DFT results

r2SCAN+rVV10 predicts that the (100) surface of Pb2O3 [P21/c] has a surface semilocal ionisation energy of 5.60 eV and a surface semilocal electron affinity of 4.18 eV.
HSE06 + spin-orbit coupling gives electrons in NbVO$_5$ [Pnma] a highest power factor over relaxation time (300 K) of 6.4 ×10¹⁰ W/(m K² s), a highest power factor over relaxation time (600 K) of 17 ×10¹⁰ W/(m K² s) and a highest power factor over relaxation time (900 K) of 30 ×10¹⁰ W/(m K² s).
HSE predicts that TiIrGe [P-6m2] has a volume of 14.8 Å³ per atom.
r²SCAN gives Ti$_2$Ta$_3$B$_6$ [Cmmm] a field gradient Vzz (Ti) of 1.21 ×10²¹ V/m², a field gradient's asymmetry (Ti) of 0.47, a quadrupole coupling size (Ti) of 7.22 MHz and a highest NQR line (Ti) of 1.51 MHz.
r²SCAN predicts that TiCo$_3$Ir$_2$Al$_2$ [P-4m2] has a site moments (Ti) of -0.20 μB and a site moments (Ir) of 0.20 μB.
PBEsol+DMFT predicts that LaFeGe [P4/nmm] has a calculated band gap of 0.00 eV.
r2SCAN+rVV10 predicts that Sr$_2$ZnBiAs [Cmc2$_1$] (at 300 K) has a lattice thermal conductivity (a) of 2.2 W/(m K), a lattice thermal conductivity (b) of 0.97 W/(m K) and a lattice thermal conductivity (c) of 1.2 W/(m K).
r²SCAN predicts that ordered BaHf$_{0.5}$Zr$_{0.5}$P$_2$ [P2/m] has an elastic Debye temperature of 330.1 K.
r²SCAN predicts that MnCo [Cmmm] has a shear modulus of 92 GPa and a Young's modulus of 226 GPa.
r2SCAN+rVV10 and r2SCAN gives SrHgGeSe$_4$ [Ama2] an elastic constant (C44) of 25.2 GPa, an elastic constant (C55) of 16.6 GPa and an elastic constant (C66) of 12.0 GPa.
r2SCAN with HSE06 band edges gives a magnesium vacancy (VMg) in MgSe$_2$O$_5$ [Pbcn] (in the growth that favours it most) a formation energy with Fermi level in mid gap of 1.04 eV.
r2SCAN+rVV10 gives a NbN(10-10) (P-6m2)/TiC(100) (Fm-3m) stack a work of separation of 1.03 J/m², a shortest distance across of 1.41 Å and a contact potential of 1.07 eV.
r²SCAN predicts that PbO2 [P-1] has a shear modulus of 26 GPa and a Young's modulus of 64 GPa.
r2SCAN + spin-orbit coupling predicts that electrons in Pt$_5$InP [P4/mmm] (remark: The undoped crystal's own electrons and holes change the coefficient by 10 μV/K or more up to 10²¹ per cm³ at 300 K, up to 10²¹ at 600 K and up to 10²¹ at 900 K, and the second set's often at heavier doping and lower temperature too. Those values hang on the overlap, and on giving electrons and holes the same relaxation time. r2SCAN can close a real gap. HSE06 gives these bands no gap) has a Seebeck coefficient at 900 K (doping 1e+18 per cm³) of -7 μV/K, a Seebeck coefficient at 900 K (doping 1e+19 per cm³) of -7 μV/K, a Seebeck coefficient at 900 K (doping 1e+20 per cm³) of -8 μV/K and a Seebeck coefficient at 900 K (doping 1e+21 per cm³) of -17 μV/K.
r²SCAN predicts that CdHg$_2$S$_2$Se [R3m] has a lowest optical phonon at the zone centre (negative if imaginary) of 21.01 cm⁻¹.
r2SCAN+U shifted to the HSE06 gap gives La$_2$ZnMoO$_6$ [P-1] a calculated onset above band gap of 0.07 eV, an onset of direct absorption at 10 per μm of 3.97 eV, a direct absorption at 589 nm of 1.6 per μm and an efficiency of an ideal solar cell 0.5 μm thick by direct absorption of 9.6 %.
r2SCAN+rVV10 predicts that Ba$_2$Hg [I4/mmm] has a mean Bader basin volume (Ba) of 41.5 Å³ and a mean Bader basin volume (Hg) of 49.7 Å³.
r2SCAN+U gives MnRhIrO$_6$ [P-31c] a shear modulus of 47.9 GPa, a Young's modulus of 124 GPa, a Poisson ratio of 0.30, a density of 7.76 g/cm³, a hydrostatic bulk modulus of 102 GPa and a universal anisotropy index of 2.9.
r2SCAN with HSE06 band edges predicts that an indium dopant on a cadmium site (InCd) in ordered Cd$_{0.2}$Zn$_{0.8}$S [P3m1] (site 1a at 0 0 0, in the growth that favours it most) (remark: further charges may be stable) has a formation energy with Fermi level in mid gap of -0.28 eV.
r2SCAN+rVV10 gives BaCuPuTe$_4$ [P2$_1$/m] a volume of 31.0 Å³ per atom.
HSE06 + spin-orbit coupling predicts that the GaSb/In$_{0.625}$Al$_{0.375}$As$_{0.875}$Sb$_{0.125}$ heterojunction, strained to GaSb (001) has an electron barrier from the first layer into the second of -0.472 eV, a hole barrier from the first layer into the second of 0.562 eV, a calculated first layer's gap of 0.589 eV and a calculated second layer's gap of 0.679 eV.
r²SCAN predicts that LaIrGeSi$_2$ [I4mm] has a bulk modulus of 123 GPa.
r2SCAN+rVV10 predicts that Sn4Bi [P21/c] has a unscreened plasma energy of free electrons of 6.61 eV, a least unscreened plasma energy over polarisations of 6.41 eV, a lowest plasmon of 13.73 eV, a plasmonic quality −ε1/ε2 at 633 nm of 1.7, a sunlight absorbed by an opaque piece of 14 % and a daylight through a 10 nm film of 15 %.
r²SCAN gives MgZr$_2$TiC [P4/mmm] a wavelength (dip in reflectance) of 460 nm and a reflectance (dip in reflectance) of 45 %.
r2SCAN+rVV10 gives SrAgSeBr [R-3m] an electron mass (in the ab plane) of 0.29 m_e and an electron mass (along c) of 0.52 m_e.
r²SCAN gives MgPd$_8$Sn$_2$ [Immm] an interband ε2 (3 eV) of 9.3 and an interband ε2 (5 eV) of 5.3.
When AlSb (F-43m) is measured, the electronic permittivity is 10 (300 K) and the refractive index is 3.2 (optical region). r²SCAN predicts that AlSb [P4$_2$/mnm] has a lowest optical phonon at the zone centre (negative if imaginary) of 15.97 cm⁻¹, a mean electronic relative permittivity of 9.662 and a long-wavelength refractive index (mean over directions) of 3.108.
r²SCAN predicts that Ce$_3$Ni$_6$Si$_2$ [Im-3m] (remark: has imaginary modes) has a most imaginary phonon frequency of -21 cm-1 and a highest phonon frequency of 329 cm-1.
r2SCAN with HSE06 band edges predicts that a strontium dopant on an indium site (SrIn) in bixbyite In$_2$O$_3$ (site 8a at 0 0 0) has a transition level above valence band (0/-1) of 0.92 eV and a transition level below conduction band (0/-1) of 1.68 eV.
r2SCAN+rVV10 predicts that RbPtPaTe$_3$ [Cmcm] has an electron density of states mass of 19 m_e, an effective density of conduction states at 300 K of 2.1e+21 per cm³, a distance to the next conduction band of 0.00 eV, a hole mass of 1.3 m_e, a hole density of states mass of 3.1 m_e and an effective density of valence states at 300 K of 1.4e+20 per cm³.
r2SCAN+rVV10 predicts that C8H4Cl12CuN6 [P-1] has a site moments (Cu) of 0.63 μB.
r²SCAN gives Sr$_3$CdIrO$_6$ [R-3c] a field gradient Vzz (Sr) of -3.66 ×10²¹ V/m², a field gradient's asymmetry (Sr) of 0.80, a quadrupole coupling size (Sr) of 27.0 MHz, a highest NQR line (Sr) of 4.26 MHz, a field gradient Vzz (Cd) of -10.5 ×10²¹ V/m² and a field gradient's asymmetry (Cd) of 0.19.